Computed values

HSE06 hybrid DFT predicts that filled skutterudite LaRu<sub>4</sub>P<sub>12</sub> has an E<sub>form</sub> of -0.86 eV per atom.